Simulation summary

With DFT (r2SCAN), we obtain for the (112) surface of Mg2TeSe in P-4m2 a VBM depth below vacuum of 6.12 eV.
With r²SCAN+rVV10, we obtain for the (001) surface of BaMg2Bi2 in I4/mmm (ending in half a plane of Ba over Bi, from the bulk band edges) a VBM depth below vacuum of 2.02 eV.
With r²SCAN+rVV10, we obtain for the (110) surface of chalcopyrite CuGaTe2 in I-42d a VBM depth below vacuum of 4.88 eV.
Calculations on the Cd₂ZnTe₂Se(310) surface in No. 36 (outermost layer CdTe, subsurface CdZnTeSe, from the bulk band edges) with r²SCAN+rVV10 yield a VBM depth below vacuum of 5.62 eV.
With HLE17, we obtain for the ordered Mg₀.₅Cd₀.₅S(100) surface in No. 115 (6.1 Å thin film) a VBM depth below vacuum of 7.28 eV.
With hybrid DFT (HSE06), we obtain for the Pb₃SnTe₄(001) surface in No. 123 (outermost layer SnTe, subsurface PbTe, from the bulk band edges) a VBM depth below vacuum of 4.52 eV.
With DFT (r2SCAN), we obtain for the YWN₃(010) surface in No. 26 (11.8 Å thin film) a VBM depth below vacuum of 5.18 eV.
Calculations on substitutional Se on the I site in a sheet of SrHI (1 out of 8) with DFT (r2SCAN) (remark: doubtful) yield a VBM depth below vacuum of 6.57 eV.